DFT results

We ran MACE-MPA-0 (machine-learned potential) on Fe3Ni4Al in I4/mmm and found that its cell volume is 186.9 Å³, its number of atoms in the cell is 16 and its volume per atom is 11.68 Å³.
We ran r²SCAN+rVV10 on La4Bi2Te in I4/mmm and found that its cell volume is 968.0 Å³, its number of atoms in the cell is 28 and its volume per atom is 34.57 Å³.
When Y4Hf2AsP5 in C2/m is calculated with BEEF-vdW, the cell volume is 508.1 Å³ and the number of formula units Z is 2.
We ran r²SCAN+rVV10 on ZrNiAl in P-62m and found that its cell volume is 141.6 Å³ and its number of formula units Z is 3.